Computed values

- Al4Si [I4/m]: HSE06 cell volume 157.5 Å³, number of formula units Z 2